DFT results

Q: What does r2SCAN give for Rb$_2$Au$_3$Sn$_2$ (No. 14)?
A: The DOS at E$_F$ with SOC is 0.30 per eV per atom.

Task: estimate the HLE17 result for Ti$_2$Zn$_5$Si(100) (No. 55) (d$_{slab}$ = 13.7 Å).
Answer: E$_{vac}$ − E$_F$ 3.8 eV

Task: estimate the MACE-MPA-0 (machine-learned potential) result for Al$_4$PAsSb$_2$ (No. 121).
Answer: Debye temperature Θ$_D$ from the average sound velocity 325.3 K

Q: What does HSE06 give for a randomly substituted solid solution of In$_{0.244}$Ga$_{0.756}$As (No. 216)?
A: The computed energy band gap is 1.1 eV.

Task: estimate the r²SCAN+rVV10 result for Ba6PdSe5 (C2/m) (at 600 K).
Answer: median mean free path of heat carriers 16 nm, median velocity of the phonons responsible for heat conduction 1.7 km s⁻¹ and median relaxation time τ of the heat carriers 9.1 ps

Q: What does r²SCAN+U give for Na$_3$Co(NO$_2$)$_6$ (No. 148)?
A: The electron DOS effective mass is 11 m_e, the conduction band effective density of states N$_c$ at 300 K is 9.4e+20 cm⁻³, the splitting between the lowest and second-lowest conduction bands is 0.00 eV, the valence-band hole effective mass is 2.7 m_e, the m$_{dh}$* is 9.5 m_e and the effective DOS N$_v$ (T = 300 K) is 7.4e+20 cm⁻³.

Q: What does r2SCAN give for Sr2Rh12As7 (P-6)?
A: The worst-axis ρ$_{0λ}$ is 33.6 ×10⁻¹⁶ Ω m².

Task: estimate the r²SCAN+U result for SrZnCoF$_6$ (No. 163).
Answer: phonon cut-off frequency ν$_{max}$ 466 cm^-1, highest zone-centre LO frequency 465 cm^-1, mean vibrational frequency 240 cm^-1, Debye characteristic temperature from the first moment of the phonon spectrum 461 K, largest gap in the vibrational density of states (VDOS) 10 cm^-1 and zero-point vibrational energy 44.7 meV per atom